Calculations on Sr2NiRh2 (Cmce) with r2SCAN yield an energy above hull of 11 meV/atom, a cohesive energy of 4.02 eV/atom, a states at Fermi level of 0.50 per eV per atom, an unenhanced Sommerfeld coefficient of 5.85 mJ/(mol K²) and a density of 6.68 g/cm³.